Computed values

Within vdW-DF-cx, CeMoO₄Cl (Pc, No. 7) is found to have a net magnetic moment of 0.76 μB per formula unit. Within DFT (PBE), Fe₄AsP (P4mm, No. 99) is found to have a net magnetic moment of 0.00 μB per formula unit. EuTa₂S₆ (P3̄1m, No. 162) was studied in DFT (r2SCAN), where its net magnetic moment equals 7.00 μB per formula unit. Within DFT (r2SCAN), Ti₈FeAg₃ (P4/mmm, No. 123) is found to have a net magnetic moment of 0.00 μB per formula unit. Within DFT (PBE), ScWB₄ (Immm, No. 71) is found to have a net magnetic moment of 0.00 μB per formula unit. iron palladium (FePd) (P6̄m2, No. 187) was studied in rVV10 (remark: another spin order may be lower), where its net magnetic moment equals 3.19 μB per formula unit. Within DFT (r2SCAN), KMnTiO₄ (Pmc2₁, No. 26) (remark: another spin order may be lower) is found to have a net magnetic moment of 4.00 μB per formula unit. Within optB86b-vdW, SbS₂ (C2/m, No. 12) is found to have a net magnetic moment of 0.00 μB per formula unit.